First-principles data

ordered Mg0.5Zn0.5Hf0.5Ti0.5N2 (P2/m, monoclinic), +1.2% (001) biaxial strain | DFT (r2SCAN) (remark: doubtful) | mean clamped-ion dielectric constant 9.561 | direction-averaged n(0) 3.092